V5Ag (Cmmm) by PBEsol -> wavenumber of the lowest-lying optical phonon at the Brillouin zone centre (negative if imaginary) 116.1 cm^-1, electron-phonon coupling strength λ 0.524, electronic MFP λe (T = 300 K) 3.080 nm
cubic CuAu7 (Fm-3m) by PBEsol -> wavenumber of the lowest-lying optical phonon at the Brillouin zone centre (negative if imaginary) 40.04 cm^-1